Simulation summary

compound  space group  system  method  softest optical mode frequency at q = 0 (negative if unstable) [cm-1]
PtSc  Cmcm, No. 63  -  r2SCAN meta-GGA  78.74
NbRh2Al3  P4/mmm  +1% biaxial strain in the (001) plane  r2SCAN meta-GGA  114.6
PtHfS4  P-3m1, No. 164  -1% (0001) biaxial strain  SevenNet-0+D3(BJ) (machine-learned potential)  25.53
MgCdSTe  P3m1  +0.5% uniaxial strain along [0001]  PET-OMat-S+D3(BJ) (machine-learned potential)  33.89